compound  space group  method  result
NaAcP2S6  P-1, triclinic  r2SCAN  mean Bader basin volume (Na) 11.0 Å³; mean Bader basin volume (Ac) 24.3 Å³; mean Bader basin volume (P) 10.8 Å³; mean Bader basin volume (S) 32.7 Å³
Y2Ru3Ir  R-3m, rhombohedral  r2SCAN  mean Bader basin volume (Y) 14.2 Å³; mean Bader basin volume (Ru) 18.7 Å³; mean Bader basin volume (Ir) 21.7 Å³
C9H4Cl3IO  P-1, triclinic  r2SCAN+rVV10  mean Bader basin volume (C) 10.3 Å³; mean Bader basin volume (H) 5.5 Å³; mean Bader basin volume (O) 13.0 Å³; mean Bader basin volume (I) 42.3 Å³; mean Bader basin volume (Cl) 29.6 Å³
double perovskite Ba2YbRuO6  -  r2SCAN  mean Bader basin volume (Ba) 22.1 Å³; mean Bader basin volume (Yb) 11.5 Å³; mean Bader basin volume (Ru) 9.6 Å³; mean Bader basin volume (O) 12.9 Å³
Ag2Se2O7  P-1, triclinic  r2SCAN  mean Bader basin volume (Ag) 18.6 Å³; mean Bader basin volume (Se) 8.7 Å³; mean Bader basin volume (O) 14.7 Å³
Na2NiBr4  Cmmm, orthorhombic  r2SCAN+U+rVV10  mean Bader basin volume (Na) 9.2 Å³; mean Bader basin volume (Ni) 11.7 Å³; mean Bader basin volume (Br) 37.4 Å³
NaBaAgGeS4  I-4, tetragonal  r2SCAN  mean Bader basin volume (Na) 10.0 Å³; mean Bader basin volume (Ag) 23.1 Å³; mean Bader basin volume (Ba) 27.4 Å³; mean Bader basin volume (Ge) 12.6 Å³; mean Bader basin volume (S) 30.6 Å³
Ra2MnNpO6  Fm-3m  r2SCAN+U  mean Bader basin volume (Ra) 25.3 Å³; mean Bader basin volume (Mn) 9.5 Å³; mean Bader basin volume (Np) 13.6 Å³; mean Bader basin volume (O) 13.6 Å³
Ca2Cu6Sb5  I4/mmm, tetragonal  r2SCAN  mean Bader basin volume (Ca) 15.4 Å³; mean Bader basin volume (Cu) 15.9 Å³; mean Bader basin volume (Sb) 29.4 Å³
Ca2PdRuO6  C2/m, monoclinic  r2SCAN  mean Bader basin volume (Ca) 11.6 Å³; mean Bader basin volume (Pd) 11.7 Å³; mean Bader basin volume (Ru) 10.0 Å³; mean Bader basin volume (O) 11.9 Å³
Ag2SbTe3  Immm, orthorhombic  r2SCAN+rVV10  mean Bader basin volume (Ag) 20.2 Å³; mean Bader basin volume (Sb) 24.5 Å³; mean Bader basin volume (Te) 31.2 Å³
KNa2VBr6  R3  r2SCAN+U+rVV10  mean Bader basin volume (K) 21.2 Å³; mean Bader basin volume (Na) 9.7 Å³; mean Bader basin volume (V) 10.4 Å³; mean Bader basin volume (Br) 40.5 Å³
Ba4Rh2Ag5  P2/m, monoclinic  r2SCAN  mean Bader basin volume (Ba) 27.8 Å³; mean Bader basin volume (Rh) 25.8 Å³; mean Bader basin volume (Ag) 28.8 Å³
NaTl3Se2  C2/m, monoclinic  r2SCAN+rVV10  mean Bader basin volume (Na) 10.1 Å³; mean Bader basin volume (Tl) 34.4 Å³; mean Bader basin volume (Se) 36.9 Å³
Ni3Zn2In  P4/mmm, tetragonal  r2SCAN  mean Bader basin volume (Ni) 12.6 Å³; mean Bader basin volume (Zn) 11.4 Å³; mean Bader basin volume (In) 15.9 Å³
Y2SnAs  Cmcm, orthorhombic  r2SCAN+rVV10  mean Bader basin volume (Y) 16.8 Å³; mean Bader basin volume (Sn) 34.7 Å³; mean Bader basin volume (As) 35.7 Å³
NaCaRhCl6  P-31c, trigonal  r2SCAN+rVV10  mean Bader basin volume (Na) 9.4 Å³; mean Bader basin volume (Ca) 13.1 Å³; mean Bader basin volume (Rh) 13.3 Å³; mean Bader basin volume (Cl) 30.1 Å³
La2RuGa12  P4/nbm, tetragonal  r2SCAN  mean Bader basin volume (La) 22.9 Å³; mean Bader basin volume (Ru) 20.1 Å³; mean Bader basin volume (Ga) 19.0 Å³
C5H9N3  P212121, orthorhombic  r2SCAN+rVV10  mean Bader basin volume (C) 8.8 Å³; mean Bader basin volume (H) 5.4 Å³; mean Bader basin volume (N) 14.1 Å³
NaH3As2O7  C2/m, monoclinic  r2SCAN  mean Bader basin volume (Na) 8.4 Å³; mean Bader basin volume (H) 1.8 Å³; mean Bader basin volume (As) 6.8 Å³; mean Bader basin volume (O) 16.6 Å³
Y4Bi2AsP  P2/m, monoclinic  r2SCAN+rVV10  mean Bader basin volume (Y) 16.3 Å³; mean Bader basin volume (Bi) 41.7 Å³; mean Bader basin volume (As) 34.7 Å³; mean Bader basin volume (P) 33.3 Å³
ScPd4CuGa2  P4/mmm, tetragonal  r2SCAN  mean Bader basin volume (Sc) 9.6 Å³; mean Bader basin volume (Pd) 17.7 Å³; mean Bader basin volume (Cu) 11.5 Å³; mean Bader basin volume (Ga) 13.1 Å³
FeNi2Rh  I-4m2, tetragonal  r2SCAN  mean Bader basin volume (Fe) 10.2 Å³; mean Bader basin volume (Ni) 11.1 Å³; mean Bader basin volume (Rh) 15.3 Å³
Cs2RbKI4  P2/m  r2SCAN+rVV10  mean Bader basin volume (Cs) 41.9 Å³; mean Bader basin volume (Rb) 30.6 Å³; mean Bader basin volume (K) 24.1 Å³; mean Bader basin volume (I) 64.1 Å³
Y7Pd2Te2  Imm2, orthorhombic  r2SCAN  mean Bader basin volume (Y) 20.7 Å³; mean Bader basin volume (Pd) 39.2 Å³; mean Bader basin volume (Te) 40.5 Å³
MgInBi  Pnma  r2SCAN+rVV10  mean Bader basin volume (Mg) 8.3 Å³; mean Bader basin volume (In) 30.4 Å³; mean Bader basin volume (Bi) 45.4 Å³
MgCr2Sb2(PO4)4  P-1  r2SCAN+U  mean Bader basin volume (Mg) 5.0 Å³; mean Bader basin volume (Cr) 12.2 Å³; mean Bader basin volume (Sb) 19.5 Å³; mean Bader basin volume (P) 2.8 Å³; mean Bader basin volume (O) 15.8 Å³
Zn3AsICl2  Pm, monoclinic  r2SCAN+rVV10  mean Bader basin volume (Zn) 15.5 Å³; mean Bader basin volume (As) 30.6 Å³; mean Bader basin volume (I) 42.8 Å³; mean Bader basin volume (Cl) 31.7 Å³
La6GeSi2  Immm  r2SCAN  mean Bader basin volume (La) 29.0 Å³; mean Bader basin volume (Ge) 38.2 Å³; mean Bader basin volume (Si) 28.2 Å³
KSbO3-type Bi3Ir3O11  -  r2SCAN  mean Bader basin volume (Bi) 17.1 Å³; mean Bader basin volume (Ir) 11.7 Å³; mean Bader basin volume (O) 11.0 Å³
PbErCuSe3  Pnma, orthorhombic  r2SCAN  mean Bader basin volume (Pb) 24.7 Å³; mean Bader basin volume (Er) 15.3 Å³; mean Bader basin volume (Cu) 14.1 Å³; mean Bader basin volume (Se) 29.9 Å³
Mg3Pd3Ga2  Cmcm  r2SCAN  mean Bader basin volume (Mg) 6.3 Å³; mean Bader basin volume (Pd) 26.9 Å³; mean Bader basin volume (Ga) 18.3 Å³